With rev-vdW-DF2, we obtain for zinc-blende GaAs in F-43m a bulk modulus of 63 GPa. Experiment gives it a bulk modulus of 75.5 GPa.
With DFT-LDA, we obtain for Cu$_3$FeS$_4$ in P$\bar{4}$3m, #215 a net magnetic moment μ of 0.38 μB per atom.
Calculations on Sc$_{11}$Ge$_{10}$ in I4/mmm, #139 with r2SCAN meta-GGA yield a Sc-3d N(E$_F$) per eV per Sc atom of 0.78, a Ge-4s N(E$_F$) per eV per Ge atom of 0.011 and a Ge-4p N(E$_F$) per eV per Ge atom of 0.14.
With r2SCAN meta-GGA, we obtain for PbTi$_2$O$_6$ in C2/m, #12 (temperature: 300 K) a phonon frequency below which 50% of the heat is carried of 61 cm-1 and a phonon frequency below which 90% of the heat is carried of 346 cm-1.
With r2SCAN+U, we obtain for Zr$_2$MoO$_6$ in P$\bar{1}$, #2 an effective density of states for holes at T = 300 K of 1.1e+20 per cm³, a VB1–VB2 splitting in the spin channel of the VBM of 0.39 eV and an E$_{VBM}$ − E$_{VBM}$(opposite spin) of 1.45 eV.
With r2SCAN meta-GGA, we obtain for Al$_5$As$_3$Se$_3$ in Pmm2, #25 an E_above_hull of 6 meV atom⁻¹, a cohesive energy of 3.90 eV per atom and a mass density of 3.74 g/cm3.
Calculations on F$\bar{4}$3m CdSe(110) on top of Pnma LaInO$_3$(001) with r2SCAN+rVV10 with HSE06 band edges yield a valence band lineup (film measured from the substrate) of 1.13 eV and a conduction band lineup (film measured from the substrate) of -1.83 eV.
Calculations on CsRbTl2Te2 in P-3m1 with r2SCAN+rVV10 yield an E_above_hull of 25 meV atom⁻¹, a cohesive energy of 2.69 eV per atom, a mass density of 6.29 g/cm3 and a formation enthalpy with spin-orbit coupling of -0.773 eV per atom.
With HSE06 hybrid DFT, we obtain for SiO2 in C2/m a computed electronic band gap of 8.48 eV. As measured, SiO2 (amorphous, fused silica) has a band gap of 9.0 eV (298 K).
Calculations on an interstitial H atom in Al2BiS4 in No. 126 (in the growth that favours it most) with r2SCAN with HSE06 band edges yield an E$_f$(q = +1, E$_F$ = E$_{VBM}$) of -0.11 eV, an E$_f$(q = 0, E$_F$ = E$_{VBM}$) of 2.24 eV and an E$_f$(q = -1, E$_F$ = E$_{VBM}$) of 4.33 eV.
With SCAN+rVV10, we obtain for NaCl-type CdSe an E$_f$ of -0.58 eV per atom. When CdSe (P63mc) is measured, the formation enthalpy is -136.4 kJ/mol.
With r2SCAN meta-GGA, we obtain for SrNiN$_3$ in C2/m, #12 an E$_f$ of -0.34 eV per atom.
Calculations on K$_3$NdV$_2$O$_8$ in P2$_1$/m, #11 with r2SCAN meta-GGA yield an E$_f$ of -2.79 eV per atom.
Calculations on CaSc$_2$Ag$_3$ in P4/mmm, #123 with r2SCAN meta-GGA yield an interband contribution to ε$_2$ at 3 eV of 6.4 and an interband contribution to ε$_2$ at 5 eV of 4.8.
With r2SCAN+U, we obtain for Na$_2$TlUCl$_6$ in R3, #146 an electron DOS effective mass of 1.6 m_e, an effective DOS N$_c$ (T = 300 K) of 5.1e+19 per cm³, an energy distance to the next-lowest conduction band with the same spin orientation of 0.09 eV, an energy separation to the opposite-spin conduction band minimum of 0.07 eV, a valence band DOS mass of 36 m_e and an effective density of states for holes at T = 300 K of 5.4e+21 per cm³.
Calculations on Ca2IrInC in P4/mmm with r2SCAN meta-GGA yield a worst-axis resistivity scaling figure of merit ρ$_0$ × λ of 24.6 ×10⁻¹⁶ Ω m².
Calculations on RaCaBr$_4$ in P2/c, #13 with r2SCAN+rVV10 yield an avg. Bader charge (Ra) of 1.61 e, an avg. Bader charge (Ca) of 1.58 e and an avg. Bader charge (Br) of -0.80 e.
Calculations on Sr$_3$Mn$_2$TiO$_9$ in P$\bar{3}$m1, #164 with r2SCAN meta-GGA yield an E$_f$ of -2.90 eV per atom.
Calculations on CrGa2 in P6/mmm with GGA-PBEsol yield an E$_f$ of 0.18 eV per atom.
With r2SCAN meta-GGA, we obtain for V3PtC in Pm-3m a largest sphere-integrated spin magnetic moment of 0.74 μ_B.
With r2SCAN meta-GGA, we obtain for Mn$_2$Fe$_3$Al$_4$ in P$\bar{3}$m1, #164 a mass density of 5.44 g/cm3, a formation energy with respect to competing phases of 49 meV atom⁻¹, a cohesive energy of 4.10 eV per atom and a DOS(E$_F$) of 0.50 per eV per atom.
Calculations on interstitial Li in rhombohedral BiI$_3$ in R$\bar{3}$, #148 (chemical potentials set by the host's decomposition products) with r2SCAN+rVV10 with HSE06 band edges (remark: further charges may be stable) yield an E$_f$(q = +1, E$_F$ = E$_{VBM}$) of -1.61 eV and an E$_f$(q = 0, E$_F$ = E$_{VBM}$) of 0.85 eV.
With r2SCAN+U and HSE06, we obtain for V$_2$O$_3$ in C2/c, #15 an ε$_{inf}$ of 5.69, an ε$_{ion}$ of 8.61, a refractive index of 2.39, a n$_{max}$ − n$_{min}$ of 0.140, a reflectance in the transparent region below the gap of 0.168 and a clamped-ion polarisability of 7.39 Å³ per formula unit.
With r2SCAN+rVV10, we obtain for a (100)-oriented cubic antiperovskite K$_3$AuO surface (outermost layer KAu, subsurface K$_2$O, from the bulk band edges) a surface ionization potential of 2.87 eV.